When the O vacancy in Ruddlesden–Popper Ba<sub>3</sub>Sn<sub>2</sub>O<sub>7</sub> (crystallographic site 2b, atomic coordinates (0, 0, 0.5)) is calculated with r2SCAN with HSE06 band edges (remark: further charges may be stable), the number of unpaired electrons in the +2 charge state is 0.00, the number of unpaired electrons in the +1 charge state is 1 and the number of unpaired electrons in the 0 charge state is 0.00.